Simulation summary

Ti2MoVSi4 (Pmm2) | GGA-PBE | conventional cell volume 116.1 Å³ | number of formula units Z 1 | volume per atom 14.52 Å³
orthorhombic WTiSiGe3 (Amm2, No. 38) | r²SCAN | conventional cell volume (Z = 2) 179.5 Å³
monoclinic cobalt technetium oxide CoTcO5 (C2/c, No. 15) | r²SCAN+U | conventional cell volume 418.3 Å³ | number of atoms in the cell 28
YGa2N3 (Cm) | PET-OMAD-S (machine-learned potential) | conventional cell volume 321.6 Å³ | number of formula units Z 4 | volume per atom 13.40 Å³